First-principles data

r²SCAN gives TaAgPtPd (I-4m2) a resistivity at 300 K of 53.0 μΩ cm. r²SCAN+rVV10 gives monoclinic C<sub>4</sub>H<sub>4</sub>ClN<sub>3</sub> (P2<sub>1</sub>/c) a mean Bader charge (C) of 0.76 e, a mean Bader charge (H) of 0.29 e, a mean Bader charge (N) of -1.31 e and a mean Bader charge (Cl) of -0.26 e. r²SCAN+rVV10 gives the (110) surface of HgZn3S4 (P-43m) a surface energy of 0.58 J/m². r²SCAN+rVV10 gives the (110) surface of HfSe3 (Cmcm) (ending in Se over Hf, from the bulk band edges) a surface ionization energy of 5.13 eV. HSE06 predicts that orthorhombic K<sub>2</sub>Hf<sub>2</sub>O<sub>5</sub> (Pnna) has an electronic permittivity of 3.29, a refractive index of 1.81, a birefringence of 0.081, a reflectance below the gap of 0.084 and an electronic polarisability of 14.0 Å³ per formula unit. PBEsol+DMFT gives Ta2TiO6 (Cm) a largest lasting moment of a d shell in the paramagnet of 0.139 μB and a largest instantaneous moment of a d shell of 1.273 μB. r²SCAN gives Cu4Ge3O8(AsO4) (Pmm2) a shear modulus of 23 GPa and a Young's modulus of 58 GPa. r²SCAN gives monoclinic Sc<sub>2</sub>Cr<sub>4</sub>Cu<sub>3</sub>C<sub>3</sub> (C2/c) a net moment of 0.00 μB per atom.